- SrTiSi2O7 [C2]: r2SCAN meta-GGA Ti 3d orbital occupancy per atom 1.9, normalized first moment of the occupied Ti 3d projected density of states about the VBM -3.35 eV, Si 3p orbital occupancy per atom 0.9, normalized first moment of the occupied Si 3p projected density of states about the VBM -4.20 eV, O 2p orbital occupancy per atom 5.1, normalized first moment of the occupied O 2p projected density of states about the VBM -2.55 eV
- Sc2Co5SnB2 [P4/mbm]: r2SCAN meta-GGA Sc 3d orbital occupancy per atom 1.9, Sc 3d-band center vs. EF (occupied states) -2.51 eV, Co 3d orbital occupancy per atom 7.9, Co 3d-band center vs. EF (occupied states) -2.10 eV, Sn 5s orbital occupancy per atom 1.3, Sn 5s-band center vs. EF (occupied states) -8.67 eV